Calculated properties

We ran r2SCAN on the Zr-Ta compound ZrTa2 (Fd-3m, No. 227) and found that its number of electrons in occupied 4d states per Zr atom is 2.9, its occupied Zr 4d band center relative to the Fermi level is -1.07 eV, its number of electrons in occupied 5d states per Ta atom is 4.1 and its occupied Ta 5d band center relative to the Fermi level is -1.40 eV.

We ran the study of a defect (r2SCAN+rVV10, against HSE06's band edges) on Si on P's site in Al6AsP5 (P31m) and found that its defect formation enthalpy at mid-gap EF under the growth conditions most favourable to the defect is 1.02 eV.

When Na6AgCl8 (Fm-3m) is calculated with r2SCAN, the volume-normalized absorption cross section of a small nanosphere in water (400–700 nm) is 6.6 μm²/μm³ and the volume-normalized absorption cross section of a small nanosphere in water (700–1350 nm) is 2.7 μm²/μm³.

We ran PBEsol on SbAsO4 (I4_1/a, No. 88) (remark: without LO-TO splitting) and found that its top zone-centre optical mode is 756 1/cm.

We ran r2SCAN on Ta2Ir2GaSb (tantalum iridium gallium antimonide) (I-42d, No. 122) and found that its incompressibility is 202 GPa.

We ran r2SCAN on Re2LuPr2RbO12 (C2/c, No. 15) (remark: 4f levels left out) and found that its theoretical minimum direct band gap is 1.82 eV.

We ran r2SCAN on the La-Mg-Au-In compound La3Mg2Au3In (Amm2, No. 38) and found that its number of electrons in occupied 5d states per La atom is 2.4, its occupied La 5d band center relative to the Fermi level is -2.12 eV, its number of electrons in occupied 4f states per La atom is 0.2, its occupied La 4f band center relative to the Fermi level is -1.68 eV, its number of electrons in occupied 5d states per Au atom is 9.6 and its occupied Au 5d band center relative to the Fermi level is -5.01 eV.

We ran PBEsol on Ga2CaSe2Te2 (C2, No. 5) and found that its lowest q = 0 optical phonon frequency ν_opt (minus sign if imaginary) is 52.11 1/cm, its direction-averaged optical dielectric constant is 7.931 and its orientationally averaged refractive index in the long-wavelength limit is 2.816.

We ran r2SCAN on BaPtIrO6 (P312) and found that its net magnetic moment μ is 0.00 μB/atom.

We ran r2SCAN+rVV10 with HSE06 band edges on Cmcm ZrSi2(010) on P4/nmm WO3(001) (remark: this method failed a lab check: a barrier's change between two metals on one substrate) and found that its n-type SBH is -0.96 eV and its p-type SBH is 2.62 eV.

When Y3Cu11Si4 (yttrium copper silicide) (P6_3/mmc, No. 194) is calculated with r2SCAN, the shortest Cu–Si distance is 2.35 Å and the shortest Y–Si distance is 2.88 Å.

When crystalline Mo3Ta deposited on amorphous HfSiO4, with 4.5 interfacial O atoms per nm² is calculated with r2SCAN with HSE06 band edges (remark: a learned potential made the glass; doubtful), the p-type SBH is 4.142 eV.

When Al0.125Ga0.875As0.5P0.5/GaAs on In0.25Ga0.75P(001) is calculated with HSE06 + spin-orbit coupling, the CBM of the second layer relative to the first layer is -0.225 eV, the VBM of the first layer relative to the second layer is -0.396 eV, the theoretical bandgap of the first layer is 2.025 eV and the theoretical bandgap of the second layer is 1.403 eV.

When RaNiCm2O5 (Immm, No. 71) is calculated with r2SCAN+U, the me* is 1.00 m_e.

We ran r2SCAN with HSE06 band edges on Cl at the O position in PrBO3 (Pnma, No. 62) (site 4c at 0.1 0.25 0.57) and found that its full width at half maximum of the emission band at 300 K for hole capture at charge -1 is 1.01 eV.

We ran r2SCAN on Ca3Ge2Si2 (C2/m, No. 12) and found that its L* value is 70, its CIE a* is 3, its colour coordinate b* is -6 and its C*ab is 6.